crystal  symmetry  method  result
Rb2PbU3S8  R3m  r²SCAN+rVV10  hole effective mass mh* in the (001) plane 7.1 m0
CoLi2O6Si2  #43  r²SCAN+U  mh* (∥ b) 27 m0
Al2Ge2O7  #14  DFT-r2SCAN  hole effective mass mh* at 34° from [001] 1.0 m0; mh* (∥ b) 6.1 m0; hole eff. mass (34° from bc-plane normal) 12 m0
K2ZrTeS2  Cmcm  r²SCAN+rVV10  mh* (∥ b) 0.44 m0; mh* along c 0.92 m0; mh* along a 4.6 m0
Cl3Er5O10Se2  #12  DFT-r2SCAN  mh* (∥ b) 0.68 m0; mh* along a 18 m0
Cl8K3RbTl4  #166  r²SCAN+rVV10  hole effective mass mh* in the (001) plane 3.7 m0; mh* along c 2.1 m0
Al2Se4Sn  #66  r²SCAN+rVV10  mh* along c 0.32 m0; mh* (∥ b) 0.56 m0; mh* along a 2.7 m0
K2ReBr5Cl  I4mm  r²SCAN+rVV10  hole effective mass mh* in the (001) plane 2.3 m0; mh* along c 1.2 m0